* Zn2Mg4S4TeSe in Cm: PET-MAD-S 1.6+D3(BJ) (machine-learned potential) unit cell volume 559.8 Å³, number of formula units Z 2, volume per atom 23.33 Å³
* CdAs in Pbca: DFT-PBE volume of the conventional unit cell 394.1 Å³, number of atoms in the cell 16
* Na2GeCl4 in Cmmm: HISS unit cell volume (14 atoms) 360.8 Å³
* Th2CeLaN4 in P2/m: DFT-r2SCAN unit-cell volume 140.4 Å³, number of formula units Z 1